Crystal; Symmetry; Functional; Energy width ΔE of the hyperbolic window [eV]; Average interband ε₂ between 800 and 2500 nm
orthorhombic BaPd2Al; Pmmn; r²SCAN; 0.00; 26
tetragonal LaPdAuGa2; P4/nmm; r²SCAN; 0.00; 48
tetragonal Sc2Pd2Ag; P4/mbm; r²SCAN; 0.00; 34
trigonal In3Sb2; P-3m1; r2SCAN+rVV10; 0.00; 35
tetragonal Ni2RhZnN; P4/mmm; r²SCAN; 0.00; 26
monoclinic BaNi2Sn2; C2/m; r²SCAN; 0.00; 29
tetragonal Sr2NiCu3Ge4; P-4m2; r²SCAN; 0.00; 33
La4P2SeCl; P2/m; r2SCAN+rVV10; 0.00; 12
Ni9InGa2; P4/mmm; r²SCAN; 0.00; 56
MgNi2Ir; Cmmm; r²SCAN; 0.00; 44
La4Ni2Hg3; P2/m; r²SCAN; 0.00; 42
Ba2CaMg9; R-3m; r²SCAN; 0.00; 43
monoclinic Sr3Ag4In2; C2/m; r²SCAN; 0.00; 38
hexagonal Mg6CuIn2; P-62m; r²SCAN; 0.00; 55
NiTeSe3; C2/m; r²SCAN; 0.00; 36
hexagonal Ni4Sb3As; P-6m2; r²SCAN; 0.00; 35
rhombohedral Fe5Co3; R-3m; r²SCAN; 0.00; 27
monoclinic Ca3Pd4Bi2; C2/m; r²SCAN; 0.32; 25
tetragonal Sr2PtAu3Al4; P-4m2; r²SCAN; 0.00; 44
rhombohedral Mg3AuZn8; R3m; r²SCAN; 0.00; 63
orthorhombic Y4NiSn8; Pmm2; r²SCAN; 0.00; 37
orthorhombic Ti2IrCu; Cmcm; r²SCAN; 0.00; 41
V4W4Cr; I4/mmm; r²SCAN; 0.00; 37
tetragonal MoIr5Ga4; P4/mmm; r²SCAN; 0.00; 40